First-principles data

crystal  space group  functional  lowest optical phonon at the zone centre (negative if imaginary) [cm⁻¹]
MgScCu  Cmcm, orthorhombic  PBEsol  30.25